Calculated properties

formula, space group, case, method, frequency below which heat is carried (50%) [cm-1], frequency below which heat is carried (90%) [cm-1]
Ni3VO4(AsO4), C2/m, at 600 K, r²SCAN+U, 75, 150